Task: estimate the r2SCAN meta-GGA result for the scandium palladium arsenide ScPdAs in F-43m.
Answer: total magnetic moment 0.00 μB per formula unit

Q: What does WC give for CoIn in Pm-3m?
A: The total spin moment is 0.44 μB per formula unit.

Task: estimate the r2SCAN meta-GGA result for the strontium nickel oxide Sr14Ni7O27 in P321 (remark: the magnetic order is undecided).
Answer: magnetic moment per formula unit 2.00 μB

Q: What does HSEsol give for the zinc beryllium selenide ZnBeSe2 in Pmn2_1?
A: The magnetic moment is 0.00 μB per formula unit.

Task: estimate the r2SCAN+U result for the strontium nickel aluminum oxide SrNiAl2O6 in P-31m.
Answer: total magnetic moment per formula unit 0.00 μB

Q: What does r2SCAN meta-GGA give for La5Ga3 intermetallic in I4/mcm?
A: The magnetic moment per formula unit is 1.57 μB.

Q: What does HSE06 hybrid DFT give for H2NiO2 in P-3m1 (remark: other calculations of this phase find no net moment)?
A: The net magnetic moment is 2.0 μB/formula unit.

Q: What does r2SCAN+rVV10 give for Zr4CoBi2 intermetallic in I4/mcm?
A: The total spin moment is 0.00 μB/formula unit.

Task: estimate the r2SCAN+rVV10 result for the cadmium manganese telluride Cd2Mn3Te5 in R3m (remark: the magnetic order is undecided).
Answer: total spin moment per formula unit 0.00 μB

Task: estimate the r2SCAN meta-GGA result for Sr2AgPdNi7Au in P-6m2 (remark: another spin order may be lower).
Answer: total magnetic moment per formula unit 3.80 μB

Q: What does r2SCANh give for CaGeN2 in I-42d?
A: The net moment is 0.00 μB/formula unit.

Q: What does optB86b-vdW give for half-Heusler TiNiSb?
A: The total magnetic moment is 0.00 μB per formula unit.

Q: What does r2SCAN+U give for the lithium cobalt zirconium oxide Li2CoZrO4 in I-4m2?
A: The total spin moment is 0.00 μB per formula unit.

Q: What does PBE+U give for Mg15Eu4Cu4Al intermetallic in Cmmm (remark: another spin order may be lower)?
A: The magnetic moment is 29.21 μB/formula unit.

Q: What does GGA-PBEsol give for Ni12In3Sn intermetallic in P4/mmm (remark: another spin order may be lower)?
A: The magnetic moment is 2.12 μB/formula unit.

Task: estimate the r2SCAN meta-GGA result for CuV2O4 in Fd-3m.
Answer: net moment per formula unit 3.00 μB